Computed values

According to r²SCAN, CrFe2 (I4/mmm) has an energy above the ground-state hull of 177 meV/atom, a cohesive energy of the solid of 4.10 eV per atom, a total DOS at the Fermi energy of 0.77 per eV per atom, a bare Sommerfeld coefficient of 5.43 mJ/(mol K²) and a theoretical density of 7.70 g cm⁻³.